DFT results

According to r2SCAN+rVV10 with HSE06 band edges, interstitial hydrogen (H_i) in molybdenum ditelluride [P-6m2, hexagonal] (in the growth that favours it most) has an energy of formation for net charge +1 with the electron chemical potential at the VBM of 0.49 eV, an energy of formation for net charge 0 with the electron chemical potential at the VBM of 1.49 eV and an energy of formation for net charge -1 with the electron chemical potential at the VBM of 2.76 eV.

At the r2SCAN with HSE06 band edges level, copper at the zinc position (CuZn) in 15R-zinc sulfide [R3m, rhombohedral] (site 3a at 0 0 0, in the growth that favours it most) (remark: further charges may be stable) shows an energy of formation for net charge 0 with the electron chemical potential at the VBM of 0.55 eV and an energy of formation for net charge -1 with the electron chemical potential at the VBM of 1.75 eV.

According to r2SCAN with HSE06 band edges, N on S's site in YCuS2 [Pnma] (site 4c at 0.3 0.25 0.26, in the growth that favours it most) (remark: further charges may be stable) has an energy of formation for net charge +1 with the electron chemical potential at the VBM of 3.90 eV and an energy of formation for net charge -1 with the electron chemical potential at the VBM of 3.18 eV.

At the r2SCAN with HSE06 band edges level, interstitial H in RhF3 [R-3c] (in the growth that favours it most) shows an energy of formation for net charge +1 with the electron chemical potential at the VBM of -0.35 eV and an energy of formation for net charge 0 with the electron chemical potential at the VBM of 1.71 eV.

At the r2SCAN with HSE06 band edges level, indium at the cadmium position (InCd) in CdCu2SiSe3S [Cm, monoclinic] (in the growth that favours it most) shows an energy of formation for net charge +1 with the electron chemical potential at the VBM of -0.31 eV, an energy of formation for net charge 0 with the electron chemical potential at the VBM of 1.15 eV and an energy of formation for net charge -1 with the electron chemical potential at the VBM of 2.70 eV.

According to r2SCAN with HSE06 band edges, tin at the indium position (SnIn) in In2CaF8 [C2/m, monoclinic] (in the growth that favours it most) has an energy of formation for net charge +1 with the electron chemical potential at the VBM of -4.51 eV, an energy of formation for net charge 0 with the electron chemical potential at the VBM of 1.22 eV and an energy of formation for net charge -1 with the electron chemical potential at the VBM of 6.40 eV.

At the r2SCAN with HSE06 band edges level, carbon at the arsenic position (CAs) in chalcopyrite zinc silicon arsenide (in the growth that favours it most) shows an energy of formation for net charge 0 with the electron chemical potential at the VBM of 2.46 eV and an energy of formation for net charge -1 with the electron chemical potential at the VBM of 2.49 eV.

At the r2SCAN with HSE06 band edges level, interstitial N in SrSiN2 [P21/c] (in the growth that favours it most) shows an energy of formation for net charge +3 with the electron chemical potential at the VBM of 3.38 eV, an energy of formation for net charge +2 with the electron chemical potential at the VBM of 3.26 eV, an energy of formation for net charge +1 with the electron chemical potential at the VBM of 3.12 eV, an energy of formation for net charge 0 with the electron chemical potential at the VBM of 3.86 eV, an energy of formation for net charge -1 with the electron chemical potential at the VBM of 5.73 eV and an energy of formation for net charge -3 with the electron chemical potential at the VBM of 12.58 eV.

According to r2SCAN+rVV10 with HSE06 band edges, neodymium on the silver site in Ag₂BeSe₄Sn [#82] (site 2c at 0 0.5 0.25, in the growth that favours it most) (remark: further charges may be stable) has an energy of formation for net charge +2 with the electron chemical potential at the VBM of 0.98 eV, an energy of formation for net charge +1 with the electron chemical potential at the VBM of 2.01 eV and an energy of formation for net charge 0 with the electron chemical potential at the VBM of 3.06 eV.

According to r2SCAN with HSE06 band edges, interstitial fluorine (F_i) in hafnium oxide [Pca2_1, orthorhombic] (in the growth that favours it most) has an energy of formation for net charge 0 with the electron chemical potential at the VBM of 2.61 eV and an energy of formation for net charge -1 with the electron chemical potential at the VBM of 4.04 eV.

According to r2SCAN with HSE06 band edges, a strontium vacancy (VSr) in Al3Sr3Ge2SbO14 [P321, trigonal] (in the growth that favours it most) (remark: further charges may be stable) has an energy of formation for net charge 0 with the electron chemical potential at the VBM of 5.18 eV, an energy of formation for net charge -1 with the electron chemical potential at the VBM of 5.79 eV and an energy of formation for net charge -2 with the electron chemical potential at the VBM of 7.95 eV.

According to r2SCAN with HSE06 band edges, silicon at the aluminum position (SiAl) in ordered In0.5Al0.5P [P-4m2, tetragonal] (in the growth that favours it most) (remark: further charges may be stable) has an energy of formation for net charge +1 with the electron chemical potential at the VBM of -0.86 eV and an energy of formation for net charge -1 with the electron chemical potential at the VBM of 3.99 eV.